Simulation summary

r2SCAN run on CrMnPt₂ (Pmmm, #47) finished: bulk modulus = 187 GPa
MS-PBEl run on PtSn2 (P21/c), (010) surface, 13.1 Å film finished: theoretical bandgap energy = 0.00 eV
r2SCAN run on ordered W₀.₅Mo₀.₅Ru₃ (P6̄m2, #187) finished: resistivity–mean free path product along the worst axis = 9.40 ×10⁻¹⁶ Ω m²
r²SCAN+rVV10 run on BiSnCl₅ (P6₃/m, #176) finished: ΔH_f = -0.97 eV/atom